CaO, +1% equibiaxial strain in (110) / PET-OMat-S+D3(BJ) (machine-learned potential) / min. optical phonon freq. at Γ (imag. as negative): 251.5 cm^-1